First-principles data

r2SCAN meta-GGA gives BaGd2PdO5 (P4/mbm, No. 127) (temperature: 300 K) an ω at 50% κph accumulation of 61 cm^-1 and an ω at 90% κph accumulation of 294 cm^-1.
r2SCAN meta-GGA predicts that ZnPdGaO4 (C2/m) (at 300 K) has a cubic force at classical thermal amplitudes (% of harmonic) of 17, a four-phonon percentage of the total scattering rate of heat-carrying phonons of 3 and a percent of lattice heat conduction due to interband phonon tunneling of 6.
r2SCAN meta-GGA gives Mg4CuIn (I422, No. 97) a theoretical density of 3.69 g/cm³, an energy relative to competing phases of 70 meV/atom, a cohesive energy of 2.23 eV/atom and a density of states at the Fermi energy of 0.39 per eV per atom.
HSE06 hybrid DFT predicts that SrAu2Sn2 (1 0 0) (P21/m, No. 11) (9.5 Å thick film) (remark: doubtful: it includes the strain energy of another functional's geometry) has a surface energy σ of 0.64 J m-2.